Formula  Symmetry  Case  Method  Remark  Result  measured
a-Zn20Sn20O60  -  F_i, mean of the individual site values, E_F at the valence band top, Δμ = 0 relative to the F2 molecule  r2SCAN meta-GGA  the same calculation in HSE06 failed its lab check; a learned potential made the glass  E_f (q = 0) -1.32 eV; E_f (q = -1) -1.07 eV  -
Cd4SiS6  Cc  -  r2SCAN meta-GGA  -  G 19.2 GPa; modulus of elasticity in tension 50.0 GPa; Poisson coefficient 0.30; density 4.32 g/cm³; bulk modulus −V(∂P/∂V) 41.9 GPa; elastic anisotropy index Aᵁ 0.05  density 4.41 g/cm³ (monoclinic, direct density measurement)
Ag2CdGeSe2Te2  Fmm2  (110) surface, 9.2 Å film  r2SCAN meta-GGA  -  VBM depth below vacuum 5.36 eV  -
a-Al0.8Sc0.2O0.83N0.447  -  -  r²SCAN+rVV10  a learned potential made the glass  c_v (harmonic, 500 K) 0.952 kJ/(kg K); c_v (harmonic, 600 K) 1.00 kJ/(kg K)  -
RbMg4Tl5  P4/mmm  -  r2SCAN meta-GGA  -  lightness in the CIE L*a*b* color space 88; CIELAB red-green coordinate a* 11; b* 9; C* (CIELAB color) 14  -
AgZnGaTe3  Cm  (010) slab, terminated by AgZnGaTe3 over AgZnGaTe3, from the bulk band edges  r²SCAN+rVV10  -  E_vac − E_CBM 4.34 eV  -
Rh2PdSn  Fm-3m  -  r2SCAN meta-GGA  -  Curie temperature (Tc) 120 K; mean-field transition temperature T_MF 141 K; Weiss constant θ 141 K; magnon band width 274 meV  -
Ar (111) on KLaS2 (0001), coincidence cell 2  -  -  r²SCAN+rVV10  -  work of separation 0.111 J/m2; minimum distance across the interface d_min 3.25 Å; interface dipole Δ 0.180 eV  -
Cu2ScAlS4  I-42m  -  r2SCAN meta-GGA  -  lowest q = 0 optical phonon frequency ν_opt (minus sign if imaginary) 70.66 cm⁻¹  -
TlMn2Br6  P-31m  -  r²SCAN+U+rVV10  -  heat of formation -1.02 eV per atom  -
Ti3NbCN3  P4/mmm  -  GFN1-xTB (tight binding)  -  stiffness matrix element C44 112.7 GPa; Poisson's ratio (Voigt–Reuss–Hill average) 0.283; aggregate compressional wave velocity V_P 7.906 km/s; transverse acoustic velocity v_T in polycrystalline form 4.347 km/s; Debye temperature from elastic wave velocities 699.3 K  -
Mo2Sn2PtS10  P-3m1  -  LAK  doubtful: it includes the strain energy of another functional's geometry  heat of formation -0.50 eV per atom  -
rhombohedral BaTiO3  -  +2.4% (0001) biaxial strain, out-of-plane dimension fixed  rigid-ion Morse (force field)  doubtful  elastic strain energy 17.66 meV/atom; average in-plane normal stress (+ tensile, − compressive) 8.706 GPa  -
K3AgCu2Cl8  P-3m1  -  HSE06 hybrid DFT  -  maximum absolute site-projected moment within Cu spheres 0.44 μB  -
Ni4GaGe  Pmc2_1  -  r2SCAN meta-GGA  -  abs(C_Q) for Ge 34.2 MHz; highest NQR transition frequency for Ge 5.70 MHz  -
Mg3Rh5  Cmmm  -  r2SCAN meta-GGA  -  maximum ρλ over the transport axes 17.6 ×10⁻¹⁶ Ω m²  -
CoCuIn  I4mm  at 4 GPa  DFT (PBEsol)  -  atomic volume 13.3 Å³/atom  -
SrMg2Pd3  P6/mmm  -  r2SCAN meta-GGA  -  maximum ρλ over the transport axes 22.2 ×10⁻¹⁶ Ω m²  -
Rb2Ac2PaS6  C2/m  -  r²SCAN+rVV10  -  electron effective mass at 8° from the a axis 2.6 m_e; b-axis electron effective mass 2.7 m_e; m_e* at 8° from the ab-plane normal 8.0 m_e  -
Hg3VSe2F6  C2/m  -  r²SCAN+U+rVV10  -  b-axis electron effective mass 7.0 m_e; electron effective mass m_e* at 24° to [101] 8.2 m_e; electron effective mass m_e* at 25° to [10−1] 18 m_e  -
ScNiAs  Pnma  -  r2SCAN meta-GGA  -  optical reflectivity R at 450 nm 46 %; optical reflectivity R at 550 nm 49 %; optical reflectivity R at 633 nm 51 %; optical reflectivity R at 650 nm 51 %  -
Sr3Ca2Bi4  P2_1/c  -  r²SCAN with spin–orbit coupling  -  valence-band spin-splitting energy 0.00 meV; k-linear spin-splitting coefficient of the valence band 0.00 eV Å; SOC-induced conduction-band spin splitting 0.00 meV; conduction band spin splitting parameter α_c 0.00 eV Å  -
CuNbO3  P2_1/c  (100) slab, terminated by O over CuNbO  r2SCAN meta-GGA  -  specific surface energy 0.84 J/m2  -
Mn5SnO12  C2/m  -  r²SCAN+U+rVV10  -  convex hull distance ΔE_hull 140 meV/atom; density 4.98 g/cm³; formation enthalpy with spin-orbit coupling -1.734 eV per atom  -